DFT results

1. Rh2InSi (Pnma): r²SCAN magnetic moment 0.00 μB/formula unit
2. YCuGa3 (I-4m2): r²SCAN total magnetic moment per formula unit 0.00 μB
3. BiNb7B8O32 (I-42m): r2SCANh magnetic moment 0.00 μB/formula unit
4. Cs2PdSb2 (Cmcm): r2SCAN+rVV10 magnetic moment per formula unit 0.00 μB
5. Co3InAlO6 (Cm): PBE+U magnetic moment 0.00 μB per formula unit
6. Fe5Pt2Ni5 (C2/m): GGA-PBEsol (remark: another spin order may be lower) total magnetic moment per formula unit 17.13 μB
7. Nd3Rh2Ge2 (Pbcm): r²SCAN (remark: 4f moments left out) net magnetic moment 0.00 μB per formula unit
8. Ta4BeB7 (Cmm2): r²SCAN net moment 0.00 μB/formula unit
9. α-WB (I41/amd): r²SCAN total magnetic moment per formula unit 0.00 μB
10. FeAsSe (Pmn21): r²SCAN total magnetic moment 0.00 μB per formula unit
11. NaIr5Zn2Al2As (I4/mmm): r²SCAN magnetic moment 0.00 μB per formula unit
12. Sr2OsGaO6 (Fm-3m): DFT-LDA (remark: not the ground state) total magnetic moment 1.54 μB/formula unit
13. Na2AuInAs2 (P21/m): r2SCAN+rVV10 magnetic moment 0.00 μB/formula unit
14. C14 ZrAl2 (P63/mmc): GGA-PBE magnetic moment 0.00 μB per formula unit
15. CaGaH5 (P21): r²SCAN magnetic moment per formula unit 0.00 μB
16. Sc2GeN (P63/mmc): r²SCAN net magnetic moment 0.00 μB per formula unit